compound & symmetry & theory & result \\
\hline
HfZr2V2N5 & R-3m, No. 166 & vdW-DF-cx & volume of the conventional unit cell (hexagonal axes, 30 atoms) 316.3 Å³ \\
Cs2SrHgF6 & Fm-3m, No. 225 & DFT (r2SCAN) & volume of the conventional unit cell 816.4 Å³; number of atoms in the cell 40 \\
CaMgAgLa & Imm2, No. 44 & DFT (r2SCAN) & volume of the conventional unit cell 228.5 Å³; number of formula units Z 2; volume per atom 28.56 Å³ \\
CuPd2AuSn2 & P-3m1 & PET-OMat-S (machine-learned potential) & volume of the conventional unit cell 105.8 Å³; number of formula units Z 1; volume per atom 17.63 Å³ \\
Li2B3O4N & Cmc21, No. 36 & DFT (r2SCAN) & volume of the conventional unit cell (40 atoms) 267.6 Å³; volume per atom 6.690 Å³ \\
ordered In0.125Ga0.75Al0.125N & Cm, No. 8 & PET-OMAD-S (machine-learned potential) & volume of the conventional unit cell 376.1 Å³; number of atoms in the cell 32 \\
BaSrNiCu & R3m, No. 160 & r2SCAN+rVV10 & volume of the conventional unit cell (hexagonal axes, Z = 3) 375.6 Å³ \\
Ca2SeTe & R3m & DFT (r2SCAN) & volume of the conventional unit cell (hexagonal axes) 476.4 Å³; number of formula units Z 3 \\
Cu4ZnHgGe2S2Se6 & Cm & GAM & volume of the conventional unit cell 760.9 Å³; number of formula units Z 2 \\
Li2HgSiTe4 & I-4 & DFT (r2SCAN) & volume of the conventional unit cell (16 atoms) 497.8 Å³ \\
rubidium hexabromotitanate(IV) & Fm-3m, No. 225 & hybrid DFT (HSE06) & volume of the conventional unit cell (Z = 4) 1219 Å³ \\
silver metagermanate & P212121, No. 19 & hybrid DFT (HSE06) & volume of the conventional unit cell 352.8 Å³; number of formula units Z 4; volume per atom 14.70 Å³ \\
Ga4As3Bi & P-43m & PET-OMAD-S (machine-learned potential) & volume of the conventional unit cell (Z = 1) 198.2 Å³; volume per atom 24.78 Å³ \\
Ni2PtAl3 & P3m1, No. 156 & MACE-MPA-0 (machine-learned potential) & volume of the conventional unit cell 82.41 Å³; number of formula units Z 1; volume per atom 13.73 Å³ \\
hafnium digermanide & Amm2, No. 38 & DFT (r2SCAN) & volume of the conventional unit cell 646.6 Å³; number of atoms in the cell 36 \\
triniobium octabromide & R-3m, No. 166 & MS2 & volume of the conventional unit cell (hexagonal axes, 66 atoms) 1807 Å³ \\
GaAlSb2 & P-4m2, No. 115 & MACE-MPA-0 (machine-learned potential) & volume of the conventional unit cell 119.4 Å³; number of formula units Z 1; volume per atom 29.85 Å³ \\
Cd2OSe & I-42d, No. 122 & PBE0 & volume of the conventional unit cell (16 atoms) 345.3 Å³; volume per atom 21.58 Å³ \\
CaNbSe3 & R-3, No. 148 & r2SCAN+rVV10 & volume of the conventional unit cell (hexagonal axes) 773.1 Å³; number of atoms in the cell 30 \\
Cr2Nb2Si2N7 & P-3m1 & DFT (r2SCAN) & volume of the conventional unit cell (Z = 1) 132.5 Å³ \\
MgTaCo4 & F-43m & DFT (r2SCAN) & volume of the conventional unit cell (Z = 4) 305.5 Å³ \\
L12 GaNi3 & - & DFT (r2SCAN) & volume of the conventional unit cell 44.37 Å³; number of atoms in the cell 4; volume per atom 11.09 Å³ \\
Sn3Ta7O20 & C2/c, No. 15 & DFT (r2SCAN) & volume of the conventional unit cell 1572 Å³; number of atoms in the cell 120; volume per atom 13.10 Å³ \\
Sr3CrV2O9 & P-3m1, No. 164 & r2SCAN+U & volume of the conventional unit cell 169.9 Å³; number of formula units Z 1 \\